Computed values

Sr2PuRuO6 (space group I4/m)
functional: DFT (r2SCAN)
volume of the unit cell: 277.4 Å³
number of formula units Z: 2

YSc2N3 (space group I4/mmm)
functional: DFT (r2SCAN)
cell volume: 150.9 Å³
number of atoms in the cell: 12

Cr₃SiV₂ (space group #65)
functional: DFT (r2SCAN)
conventional cell volume (Z = 2): 152.2 Å³

GeO₄Si (space group #82)
functional: hybrid DFT (HSE06)
unit cell volume: 189.9 Å³
number of formula units Z: 2

BiO₆RuTi (space group #149)
functional: DFT (r2SCAN)
unit cell volume (Z = 1): 113.9 Å³

CrRh3 (space group Pm-3m)
functional: DFT (PBEsol)
cell volume V: 52.39 Å³
number of atoms in the cell: 4

AlN₃Ti₄ MAX phase
functional: MS2
unit cell volume: 179.0 Å³
number of formula units Z: 2
volume per atom: 11.19 Å³

Mg2Nb2S7 (space group C2/m)
functional: hybrid DFT (HSE06)
cell volume V (Z = 2): 546.2 Å³

KLiO (space group I4/mmm)
functional: DFT (PBEsol)
cell volume: 465.9 Å³
number of atoms in the cell: 24

AsSe₄V (space group #187)
functional: r2SCAN+rVV10
volume of the conventional unit cell: 131.0 Å³
number of atoms in the cell: 6

InTe₅Tl (space group #82)
functional: MACE-MPA-0 (machine-learned potential)
cell volume: 505.9 Å³
number of atoms in the cell: 14

BiSbSe2Te (space group P2/m)
functional: DFT-LDA
cell volume V: 282.6 Å³
number of formula units Z: 2